Sr₃Ni₄Ir₂As₆ (strontium nickel iridium arsenide) (#71) by r²SCAN → E_above_hull 30 meV per atom, cohesive energy of the solid 4.40 eV atom⁻¹, electronic density of states at the Fermi level N(E_F) 0.50 per eV per atom, bare Sommerfeld coefficient 17.5 mJ/(mol K²), crystallographic density D_x 7.71 g/cm^3, formation energy with SOC -0.700 eV atom⁻¹
Hf₄GaP (hafnium gallium phosphide) (#97) by r²SCAN → E_above_hull 0.0 meV per atom, cohesive energy of the solid 6.10 eV atom⁻¹, electronic density of states at the Fermi level N(E_F) 0.39 per eV per atom, bare Sommerfeld coefficient 5.52 mJ/(mol K²), crystallographic density D_x 12.16 g/cm^3, formation energy with SOC -0.821 eV atom⁻¹
Co₃Cu intermetallic (#59) by PBEsol+DMFT → Sommerfeld coefficient γ 101.28 mJ/(mol K²)
amorphous silicon boron phosphorus oxide (B/(Si+B+P) = 0.37, P/(Si+B+P) = 0.19) by r2SCAN+rVV10 (remark: a learned potential made the glass) → phonon entropy S_ph (T = 300 K) 1.68 k_B per atom, vibrational zero-point energy 114 meV per atom
Hf₂WAu intermetallic (#123) by r²SCAN → E_above_hull 103 meV per atom, cohesive energy of the solid 6.31 eV atom⁻¹, electronic density of states at the Fermi level N(E_F) 0.74 per eV per atom, bare Sommerfeld coefficient 6.96 mJ/(mol K²), crystallographic density D_x 16.28 g/cm^3, formation energy with SOC -0.286 eV atom⁻¹
Hf₃CPN (#164) by r²SCAN → E_above_hull 112 meV per atom, cohesive energy of the solid 7.22 eV atom⁻¹, electronic density of states at the Fermi level N(E_F) 0.24 per eV per atom, bare Sommerfeld coefficient 3.42 mJ/(mol K²), crystallographic density D_x 11.81 g/cm^3, formation energy with SOC -1.410 eV atom⁻¹
CuAl₂CrTi₂S₈ (#8) by r²SCAN → heat capacity at 50 K and constant volume 45 J/(mol K), heat capacity at 100 K and constant volume 144 J/(mol K), heat capacity at 200 K and constant volume 263 J/(mol K), heat capacity at 298 K and constant volume 305 J/(mol K), heat capacity at 600 K and constant volume 337 J/(mol K), heat capacity at 1000 K and constant volume 344 J/(mol K)
LiAlH4 (I41/a) by r2SCAN+rVV10 → heat capacity at 50 K and constant volume 10.2 J/(mol K), heat capacity at 100 K and constant volume 28.8 J/(mol K), heat capacity at 200 K and constant volume 53.4 J/(mol K), heat capacity at 298 K and constant volume 72.0 J/(mol K), heat capacity at 600 K and constant volume 109.2 J/(mol K), heat capacity at 1000 K and constant volume 130.2 J/(mol K); vs measured: LiAlH4 (P21/c): heat capacity 83.2 J/(mol K) (single crystal, 298 K)
V5W2Cr (I4/mmm) by PBEsol+DMFT → Sommerfeld coefficient γ 27.752 mJ/(mol K²)
MgAg₂ intermetallic (#63) by r²SCAN → E_above_hull 20 meV per atom, cohesive energy of the solid 2.62 eV atom⁻¹, electronic density of states at the Fermi level N(E_F) 0.29 per eV per atom, bare Sommerfeld coefficient 2.07 mJ/(mol K²), crystallographic density D_x 7.50 g/cm^3
LaFe4Zn8 (I4/mmm) by r²SCAN → E_above_hull 141 meV per atom, cohesive energy of the solid 2.71 eV atom⁻¹, electronic density of states at the Fermi level N(E_F) 0.50 per eV per atom, bare Sommerfeld coefficient 15.5 mJ/(mol K²), crystallographic density D_x 7.46 g/cm^3
AgAsS (Pnma) by r²SCAN → heat capacity at 50 K and constant volume 29.7 J/(mol K), heat capacity at 100 K and constant volume 48.9 J/(mol K), heat capacity at 200 K and constant volume 65.1 J/(mol K), heat capacity at 298 K and constant volume 69.9 J/(mol K), heat capacity at 600 K and constant volume 73.5 J/(mol K), heat capacity at 1000 K and constant volume 74.4 J/(mol K)